First-principles data

orthorhombic LaBiGeO5 (Pbca)
functional: DFT-r2SCAN
electron mass (along c): 0.57 m_e
electron mass (along a): 0.57 m_e
electron mass (along b): 0.65 m_e

Cu2AuF6 (P-1)
functional: DFT-r2SCAN
nearest neighbours (Cu–F): 1.90 Å
nearest neighbours (Au–F): 1.99 Å

alpha-quartz SiO2 (P3221), Zr-on-Si substitution next to a Ga-on-Si substitution (Zr_Si–Ga_Si)
functional: DFT-HSE06
remark: shallow levels aren't counted
lowest stable charge: -1 e

LaBSe3 (P21/c)
functional: DFT-r2SCAN
volume: 24.1 Å³ per atom

Ce4N2SCl (P2/m)
functional: DFT-r2SCAN
net magnetic moment: 0.02 μB per atom

tetragonal MgIn2Sn2 (P4/mbm)
functional: DFT-r2SCAN
quadrupole coupling size (In): 76.1 MHz
highest NQR line (In): 12.1 MHz
field gradient Vzz (Sn): -9.27 ×10²¹ V/m²
field gradient's asymmetry (Sn): 0.26

tetragonal In4BAs5 (I-4)
functional: MACE-MPA-0 (machine-learned potential)
lowest optical phonon at the zone centre (negative if imaginary): 62.42 cm⁻¹

orthorhombic Y2PtCuGa4 (Amm2)
functional: DFT-r2SCAN
states at Fermi level with spin-orbit coupling: 0.27 per eV per atom

triclinic KNi(SeO4)2 (P-1)
functional: r2SCAN+U
electron density of states mass: 17 m_e
effective density of conduction states at 300 K: 1.8e+21 per cm³
distance to the next conduction band of its spin: 1.83 eV
hole mass: 3.3 m_e
hole density of states mass: 5.0 m_e
effective density of valence states at 300 K: 2.8e+20 per cm³

monoclinic Ge2TiSe2Te2 (C2/m)
functional: rev-vdW-DF2
remark: doubtful: the cell's symmetry or starting geometry may have kept it from a lower structure
formation energy: -0.29 eV per atom

tetragonal ordered Ta0.5Nb2.5Sn (P-4m2)
functional: DFT-r2SCAN
mean Bader basin volume (Ta): 18.3 Å³
mean Bader basin volume (Nb): 17.3 Å³
mean Bader basin volume (Sn): 22.1 Å³

SnP2O6 (Pbca)
functional: r2SCAN+rVV10
formation energy: -2.15 eV per atom

orthorhombic KLi2Sb (Pmmn), (100)-oriented surface, 14.2 Å thick
functional: r2SCAN+rVV10
surface electron affinity: 2.54 eV

monoclinic Sc2Nb (C2/m)
functional: DFT-r2SCAN
width of hyperbolic range: 0.00 eV
mean interband ε2 from 800 to 2500 nm: 39

Y3Sc3ReTe2 (P-62m)
functional: DFT-r2SCAN
resistivity times mean free path along worst axis: 46.1 ×10⁻¹⁶ Ω m²

orthorhombic K3CrO4 (Fmm2)
functional: r2SCAN+U
Curie Weiss temperature: -4.3 K

Mn3Cu4Ge2 (P-62m)
functional: DFT-r2SCAN
plasma frequency: 3.90 eV
rms Fermi velocity: 5.75 ×10⁵ m/s
resistivity times mean free path: 20.0 ×10⁻¹⁶ Ω m²
lowest plasma frequency: 3.69 eV
highest plasma frequency: 4.30 eV
resistivity times mean free path along best axis: 17.1 ×10⁻¹⁶ Ω m²

orthorhombic Mo2C (Pbcn), dilute F-on-C substitution (F_C)
functional: DFT-r2SCAN
heat of solution at saturation: 4.45 eV
change of volume: 4.6 Å³ per solute atom

monoclinic BiInO4 (P2/c)
functional: DFT-r2SCAN
quadrupole coupling size (In): 81.6 MHz
highest NQR line (In): 13.2 MHz

trigonal MgRu2O6 (P321)
functional: DFT-r2SCAN
mean Bader basin volume (Mg): 4.3 Å³
mean Bader basin volume (Ru): 9.9 Å³
mean Bader basin volume (O): 11.2 Å³

trigonal ordered Cd0.5Zn0.5S0.75Se0.25 (P3m1)
functional: PET-MAD-S 1.6 (machine-learned potential)
elastic constant C44: 18.74 GPa
Poisson's ratio (Hill average): 0.341
longitudinal speed of sound in a polycrystal: 4.388 km/s
transverse speed of sound in a polycrystal: 2.153 km/s
elastic Debye temperature: 252.4 K

triclinic C18H14FNO3S (P-1)
functional: r2SCAN+rVV10 shifted to the HSE06 gap
refractive index at long wavelengths: 1.77
electronic permittivity: 3.12
refractive index at 589 nm: 1.81
birefringence at long wavelengths: 0.164
birefringence at 589 nm: 0.180
Abbe number: 24

orthorhombic LuB2C (Pbam)
functional: DFT-r2SCAN
resistivity times mean free path along worst axis: 28.9 ×10⁻¹⁶ Ω m²

rhombohedral Ba2SbBr (R-3m)
functional: mBEEF
mean electron effective mass: 0.49 electron masses

tetragonal BaCu2Sb2 (I4/mmm), neutral vacancy on the Cu sublattice (V_Cu), 8g (0, 0.5, 0.08), copper-rich growth
functional: DFT-r2SCAN
change of net moment: 0.0 μB

monoclinic ordered In3.5Ga1.5Sn (P2/m)
functional: DFT-r2SCAN
remark: elastically unstable
elastic constant (C11): 38.8 GPa
elastic constant (C12): 25.9 GPa
elastic constant (C13): 35.0 GPa
elastic constant (C22): 46.2 GPa
elastic constant (C23): 36.7 GPa
elastic constant (C33): 50.9 GPa

monoclinic Sr3GaSb (C2/m)
functional: r2SCAN+rVV10
nearest neighbours (Ga–Ga): 2.80 Å
nearest neighbours (Sr–Ga): 3.13 Å
nearest neighbours (Sr–Sb): 3.31 Å

monoclinic Tb3Si2S8I (C2/c)
functional: r2SCAN shifted to the HSE06 gap
refractive index at long wavelengths: 2.46
electronic permittivity: 6.03
refractive index at 589 nm: 2.58
birefringence at long wavelengths: 0.009
birefringence at 589 nm: 0.014
Abbe number: 16

tetragonal (NH4)2CuCl4·2H2O (P42/mnm)
functional: r2SCAN+rVV10
bulk over shear modulus: 2.16
longitudinal sound speed: 4.48 km/s
transverse sound speed: 2.40 km/s
mean sound speed: 2.68 km/s
Debye temperature: 366 K
minimum lattice thermal conductivity: 1.1 W/(m K)

rhombohedral ordered In0.8Al0.2P (R3m)
functional: BLYP+D3(BJ)
hole mass (harmonic mean over directions): 0.182 m_e

tetragonal ScTi3N4 (I4/mmm)
functional: DFT-r2SCAN
shear modulus: 195 GPa
Young's modulus: 473 GPa

TbScAgGa3 (P3m1)
functional: DFT-r2SCAN
formation energy: -0.61 eV per atom